Computed values

| formula | space group | functional | result |
|---|---|---|---|
| hafnium silicate | I4_1/amd | PET-MAD-S 1.6 (machine-learned potential) | cell volume 258.9 Å³; number of atoms in the cell 24 |
| Ca2In2S5 | P-3m1 | r2SCAN+D3(BJ)-ATM | cell volume (9 atoms) 224.9 Å³ |